DFT results

r²SCAN+rVV10 with HSE06 band edges run on tetragonal InGaP2(100) [zincblende (110)]/tetragonal AlGaAs2(112) [zincblende (110)] interface, lattice match 4 (remark: not checked against measurements) finished: valence-band edge of the film above that of the substrate = -0.12 eV, conduction-band edge of the film above that of the substrate = -0.09 eV
r²SCAN+U+rVV10 run on Li2WBr6 [R-3] finished: μ_0M_s = 0.10 T
HISS run on Ru7Co [Fm-3m] (remark: without LO-TO splitting) finished: highest phonon wavenumber at q = 0 (without LO–TO splitting) = 196 cm⁻¹
r²SCAN run on Au2PbGa2 [P63/mmc] finished: computed bandgap = 0.00 eV
r²SCAN run on Nb4Co5Bi5 [I-4] finished: phonon contribution to the Helmholtz free energy (T = 50 K) = 32 meV atom⁻¹, phonon contribution to the Helmholtz free energy (T = 100 K) = 28 meV atom⁻¹, phonon contribution to the Helmholtz free energy (T = 200 K) = 9 meV atom⁻¹, phonon contribution to the Helmholtz free energy (T = 298 K) = -20 meV atom⁻¹, phonon contribution to the Helmholtz free energy (T = 600 K) = -152 meV atom⁻¹, phonon contribution to the Helmholtz free energy (T = 1000 K) = -387 meV atom⁻¹
a dielectric-dependent hybrid + SOC run on Sr0.5Pb0.5Zr0.25Ti0.75O3/LaAl0.25Sc0.75O3, pseudomorphic on KTaO3(001) finished: valence-band edge of the first layer above that of the second layer = 0.884 eV, computed band gap Eg of the first layer = 2.647 eV, computed band gap Eg of the second layer = 6.283 eV
r²SCAN run on BiTi8O7 [Cmmm] (remark: has imaginary modes) finished: lowest phonon frequency ω_min (imaginary shown as negative) = -12 cm⁻¹
r²SCAN run on ScO2 [C2/m] finished: mean atomic volume = 10.5 Å3/atom
r²SCAN run on ZnIr2Se4 [Fd-3m] finished: highest polar LO phonon frequency = 251 cm⁻¹
r²SCAN+rVV10 run on C12H12Cu2N8 [P21/c] finished: mean Bader atomic volume of copper = 13.8 Å3, mean Bader atomic volume of carbon = 8.3 Å3, mean Bader atomic volume of nitrogen = 16.8 Å3, mean Bader atomic volume of hydrogen = 6.1 Å3
HSE06 run on Tl2UO2S2 [C2/m] finished: computed bandgap = 1.87 eV
r²SCAN run on Ca2Cu3Si5 [Ibam] finished: average interband contribution to Im(ε) in the 800–2500 nm range = 25
PBEsol run on PuPt5 [F-43m], nickel substituting for platinum (6-fold site), 1 in 20 (remark: not the ground state) finished: ⟨d⟩ from the doped site to its 6 NNs = 2.534 angstrom, ΔV_atom/V_atom = -1.139 %
optB86b-vdW run on B2 TiCu, on the lattice of TiRu (remark: without LO-TO splitting) finished: highest phonon wavenumber at q = 0 (without LO–TO splitting) = 202 cm⁻¹
r²SCAN + SOC run on Na3B3O4(OH)4 [Cc], p-type transport (remark: The holes are so heavy that they may hop rather than move in bands, which the calculation assumes) finished: 300 K Seebeck coefficient when doped to 1e+18 carriers per cubic centimeter = 785 μV/K, 300 K Seebeck coefficient when doped to 1e+19 carriers per cubic centimeter = 587 μV/K, 300 K Seebeck coefficient when doped to 1e+20 carriers per cubic centimeter = 388 μV/K, 300 K Seebeck coefficient when doped to 1e+21 carriers per cubic centimeter = 190 μV/K
PET-OMAD-S (machine-learned potential) run on Pt2Cu5Ni [I4/mmm], -1% biaxial strain in the (100) plane finished: lowest zone-centre optic mode frequency (negative when imaginary) = 63.00 cm⁻¹
r²SCAN run on Y2FeRu3 [R-3m] finished: per-atom electron population of the occupied Y(4d) states = 2.1, DOS-weighted average of E − EF over occupied Y 4d states = -2.23 eV, per-atom electron population of the occupied Fe(3d) states = 6.6, DOS-weighted average of E − EF over occupied Fe 3d states = -2.99 eV, per-atom electron population of the occupied Ru(4d) states = 7.3, DOS-weighted average of E − EF over occupied Ru 4d states = -2.38 eV
rSCAN run on ZrPtNi4 [F-43m], at 5 GPa finished: DOS near EF (about ±0.2 eV) = 0.923 states/eV per atom
r²SCAN run on Zn2Ga2O5 [Cmcm] finished: crystal density = 5.55 g/cc, signed distance to the hull of all other phases (positive above) = 97 meV atom⁻¹, cohesive energy per atom = 4.37 eV/atom
r²SCAN+rVV10 shifted to the HSE06 gap run on Na2InNpCl8 [P-1] finished: computed offset of the absorption onset above the band gap = 0.31 eV, lowest photon energy with direct absorption coefficient α_dir ≥ 10 μm⁻¹ = 4.74 eV, direct absorption coefficient at 589 nm = 0.00 per μm, ideal solar cell efficiency η (thickness L = 0.5 μm, direct absorption) = 8.0 %
HSE06 + SOC run on SrSn3Se4 [Pm], conduction-band electrons finished: 300 K Seebeck coefficient when doped to 1e+18 carriers per cubic centimeter = -416 μV/K, 300 K Seebeck coefficient when doped to 1e+19 carriers per cubic centimeter = -244 μV/K, 300 K Seebeck coefficient when doped to 1e+20 carriers per cubic centimeter = -106 μV/K, 300 K Seebeck coefficient when doped to 1e+21 carriers per cubic centimeter = -27 μV/K
PET-OMAD-S (machine-learned potential) run on Pb6SSe5 [C2/m] finished: lowest zone-centre optic mode frequency (negative when imaginary) = 35.67 cm⁻¹
r²SCAN+U+rVV10 run on K2VBr2Cl4 [I4/m] finished: energy above the convex hull = 12 meV atom⁻¹, crystal density = 3.00 g/cc
HSE06 run on (10-2)-oriented PrAl3(BO3)4 surface [C2/c], outermost layer O (out of 3 O), subsurface a half layer of B4O6, 2 O (out of 3 O) and PrAl3, from the bulk band edges (remark: 4f levels left out) finished: surface electron affinity (EA) = 2.23 eV
r²SCAN+rVV10 run on Cs3TlNp2Se6 [C2/m], Np-237 Mossbauer data finished: isomeric shift of Np referred to NpAl2 = 1 mm/s
HSE06 run on Rb5TaTl2As4 [Pnma] finished: computed Eg (direct) = 2.12 eV, computed Eg (with SOC) = 2.02 eV, computed smallest direct gap including spin–orbit coupling (SOC) = 2.04 eV
r²SCAN+U run on CoCrO4 [Cmcm], at 300 K finished: upper cut-off frequency enclosing 50% of the integrated spectral thermal conductivity κ(ω) = 78 cm⁻¹, upper cut-off frequency enclosing 90% of the integrated spectral thermal conductivity κ(ω) = 183 cm⁻¹
r²SCAN run on Ni14IrSn [Amm2] finished: ⟨q_Bader⟩(Ni) = 0.00 e, ⟨q_Bader⟩(Ir) = -0.76 e, ⟨q_Bader⟩(Sn) = 0.73 e
MACE-MPA-0 (machine-learned potential) run on Hf3InN [Pm-3m] finished: lowest zone-centre optic mode frequency (negative when imaginary) = 81.71 cm⁻¹
r²SCAN run on ScCu2Si [Cmcm] finished: interband part of Im ε(ω) at a photon energy of 0.5 eV = 29, interband part of Im ε(ω) at a photon energy of 0.75 eV = 18, interband part of Im ε(ω) at a photon energy of 1 eV = 11, interband part of Im ε(ω) at a photon energy of 1.25 eV = 16, interband part of Im ε(ω) at a photon energy of 1.5 eV = 20, interband part of Im ε(ω) at a photon energy of 2 eV = 21
r²SCAN run on Hf3Ni [Cmcm] finished: real part of the dielectric constant at a wavelength of 633 nm = -2.6, imaginary dielectric function ε2(633 nm) = 20
HSE06 run on Ag2CuFeO4 [P2/m] finished: largest unsigned sphere-projected magnetic moment among iron sites = 4.04 Bohr magnetons, largest unsigned sphere-projected magnetic moment among copper sites = 1.06 Bohr magnetons, largest unsigned sphere-projected magnetic moment among oxygen sites = 0.38 Bohr magnetons